| Crystal | Symmetry | Theory | Curie-Weiss temperature θCW [K] |
|---|---|---|---|
| NiMnCl4 | P2/m | r2SCAN+U+rVV10 | -3.5 |
| MgMn2S4 | P2/m | r²SCAN | 76 |
| LaMnF5 | C2/c | r2SCAN+U | -25 |
| LiSrMoF6 | P312 | r2SCAN+U | -0.28 |
| Cd5V3O(PO4)6 | C2/c | r2SCAN+U | -0.78 |
| K2LiAgF6 | Fm-3m | r²SCAN | -74 |
| SrLaCoRuO6 | Pc | r2SCAN+U | -19 |
| Ca2MgIrO6 | P21/c | r²SCAN | -278 |
| NaGdTiO4 | P4/nmm | r²SCAN | -14 |
| Cu2TcBr6 | R-3 | r2SCAN+rVV10 | -114 |
| Nb2Cr3Mn | R-3m | r²SCAN | -411 |
| Cs2Co3ScF12 | P-1 | r2SCAN+U | -160 |